DFT results

Sr3Ca12Mg (space group P4/mmm)
functional: r2SCAN
permittivity at 633 nm (ε1): -9.2
permittivity at 633 nm (ε2): 4.1

Pm-3m NdZn(100) on Pa-3 CuS2(100)
functional: r2SCAN+rVV10
work of separation: 5.09 J/m²
shortest distance across: 2.39 Å
contact potential: -2.26 eV

BaAl4 (space group Imma)
functional: r2SCAN
root-mean-square Fermi velocity: 6.54 10⁵ m/s
plasma frequency along a: 5.19 eV
plasma frequency along b: 3.09 eV
plasma frequency along c: 3.68 eV

CaBr2·6H2O (space group P321), H vacancy, site 6g at 0.1 0.42 0.1
functional: r2SCAN+rVV10 with HSE06 band edges
zero phonon line (electron capture at charge 0): 4.29 eV
relaxation energy (electron capture at charge 0): 2.24 eV
mean phonon energy (electron capture at charge 0): 70 meV
classical barrier to nonradiative capture (electron capture at charge 0): 0.47 eV
emission peak if radiative (electron capture at charge 0): 2.04 eV
emission width at 300 K (electron capture at charge 0): 1.00 eV